Simulation summary

## monoclinic Sc4Se3Te3 (Cm, #8)
HSE06+D3 results
unit-cell volume: 539.8 Å³
number of formula units Z: 2

## monoclinic TiTe2S (P21/m, #11)
HSE06+D3(BJ) results
unit-cell volume (Z = 2): 171.1 Å³

## monoclinic GeAs (C2/c, #15)
r2SCAN results
unit-cell volume: 2515 Å³
number of formula units Z: 48

## orthorhombic Cs2LiInSb2 (Ibam, #72)
r2SCAN+rVV10 results
unit-cell volume (Z = 4): 868.8 Å³

## rhombohedral SrCaNI (R3m, #160)
r2SCAN+rVV10 results
unit-cell volume (hexagonal axes): 293.3 Å³
number of atoms in the cell: 12

## BaSF (C2/m)
r2SCAN+rVV10 results
unit-cell volume: 268.2 Å³
number of formula units Z: 4

## orthorhombic ScHfLuTi5 (Amm2, #38)
PBEsol results
unit-cell volume: 306.4 Å³
number of formula units Z: 2

## fct CoPt
EAM (force field) results
unit-cell volume: 25.76 Å³
number of formula units Z: 1
volume per atom: 12.88 Å³

## orthorhombic PbGe7 (Pmm2, #25)
PBE results
unit-cell volume: 420.2 Å³
number of atoms in the cell: 16

## monoclinic SnPb6GeSe8 (Cm, #8)
r2SCAN+rVV10 results
unit-cell volume: 976.8 Å³
number of formula units Z: 2
volume per atom: 30.53 Å³

## monoclinic InAlGa2PAs3 (Pm, #6)
r2SCAN results
unit-cell volume: 187.4 Å³
number of formula units Z: 1
volume per atom: 23.43 Å³

## orthorhombic LaAuS2 (Pnnm, #58)
MACE-MPA-0 (machine-learned potential) results
unit-cell volume (8 atoms): 206.6 Å³